tetragonal TaTe4 (100) deposited on cubic SiC2N4 (100)
functional: r2SCAN+rVV10
remark: this method failed a lab check: work of separation
work of separation: 0.530 J m⁻²